DFT results

1. NaNbSe2 in P6_3/mmc: r2SCAN ∂E_g/∂p 18.2 meV/GPa, computed band gap volume deformation potential -1.24 eV, computed volume deformation potential of the minimum direct band gap -2.51 eV, bulk modulus −V(∂P/∂V) 68.1 GPa
2. CuHfS3Tl in Cmcm: r2SCAN ∂E_g/∂p 2.6 meV/GPa, computed band gap volume deformation potential -0.12 eV, computed volume deformation potential of the minimum direct band gap -0.07 eV, bulk modulus −V(∂P/∂V) 44.4 GPa
3. tungstia in Im-3: r2SCAN ∂E_g/∂p 144 meV/GPa, computed band gap volume deformation potential -6.53 eV, computed volume deformation potential of the minimum direct band gap -6.43 eV, bulk modulus −V(∂P/∂V) 45.3 GPa [measured: WO3 (P21/c): bulk modulus = 27 GPa]
4. CrO4Zr in P1: r²SCAN+U ∂E_g/∂p -0.8 meV/GPa, computed band gap volume deformation potential 0.17 eV, computed volume deformation potential of the minimum direct band gap 0.21 eV, relative change in magnetic moment per unit volumetric strain, (dM/M)/(dV/V) 0.46, bulk modulus −V(∂P/∂V) 206 GPa
5. BaVO2(SeO3)F in Pbca: r2SCAN ∂E_g/∂p -1.8 meV/GPa, computed band gap volume deformation potential 0.08 eV, computed volume deformation potential of the minimum direct band gap 0.08 eV, bulk modulus −V(∂P/∂V) 43.3 GPa
6. Co(AsF6)2 in P-1: r²SCAN+U+rVV10 ∂E_g/∂p -13.5 meV/GPa, computed band gap volume deformation potential 0.37 eV, computed volume deformation potential of the minimum direct band gap 0.36 eV, relative change in magnetic moment per unit volumetric strain, (dM/M)/(dV/V) -0.01, bulk modulus −V(∂P/∂V) 27.3 GPa
7. GeS3Si in P2_1/c: r²SCAN+rVV10 ∂E_g/∂p -183 meV/GPa, computed band gap volume deformation potential 3.26 eV, computed volume deformation potential of the minimum direct band gap 3.32 eV, bulk modulus −V(∂P/∂V) 17.8 GPa
8. MoO7Sc3 in C222_1: r²SCAN+U ∂E_g/∂p -0.4 meV/GPa, computed band gap volume deformation potential 0.06 eV, computed volume deformation potential of the minimum direct band gap -1.64 eV, relative change in magnetic moment per unit volumetric strain, (dM/M)/(dV/V) 0.21, bulk modulus −V(∂P/∂V) 166 GPa
9. GaNi2SbZr2 in I-42d: r2SCAN ∂E_g/∂p 7.2 meV/GPa, computed band gap volume deformation potential -0.99 eV, computed volume deformation potential of the minimum direct band gap -0.99 eV, bulk modulus −V(∂P/∂V) 136 GPa
10. Ge2In6O9Pt in Fm-3m: r2SCAN ∂E_g/∂p 46.0 meV/GPa, computed band gap volume deformation potential -6.44 eV, computed volume deformation potential of the minimum direct band gap -5.93 eV, bulk modulus −V(∂P/∂V) 140 GPa
11. CaMn2O6 in C2/m: r²SCAN+U ∂E_g/∂p -15.2 meV/GPa, computed band gap volume deformation potential 1.70 eV, computed volume deformation potential of the minimum direct band gap 1.77 eV, relative change in magnetic moment per unit volumetric strain, (dM/M)/(dV/V) 0.49, bulk modulus −V(∂P/∂V) 112 GPa
12. C10H8N6O4Tl2 in P2_1/c: r²SCAN+rVV10 ∂E_g/∂p -74.9 meV/GPa, computed band gap volume deformation potential 1.42 eV, computed volume deformation potential of the minimum direct band gap 1.42 eV, bulk modulus −V(∂P/∂V) 18.9 GPa
13. BaFe4O8Sr in P-31m: r²SCAN+U ∂E_g/∂p 1.1 meV/GPa, computed band gap volume deformation potential -0.10 eV, computed volume deformation potential of the minimum direct band gap -0.07 eV, relative change in magnetic moment per unit volumetric strain, (dM/M)/(dV/V) 0.11, bulk modulus −V(∂P/∂V) 94.7 GPa
14. BrCl4Cs5 in I4/m: r²SCAN+rVV10 ∂E_g/∂p 136 meV/GPa, computed band gap volume deformation potential -2.13 eV, computed volume deformation potential of the minimum direct band gap -2.14 eV, bulk modulus −V(∂P/∂V) 15.6 GPa
15. AuCsO in I4/mmm: r²SCAN+rVV10 ∂E_g/∂p -37.3 meV/GPa, computed band gap volume deformation potential 1.11 eV, computed volume deformation potential of the minimum direct band gap 0.90 eV, bulk modulus −V(∂P/∂V) 29.7 GPa
16. Ag2SiTe4Zn in I-4: r²SCAN+rVV10 ∂E_g/∂p 60.9 meV/GPa, computed band gap volume deformation potential -3.05 eV, computed volume deformation potential of the minimum direct band gap -3.05 eV, bulk modulus −V(∂P/∂V) 50.1 GPa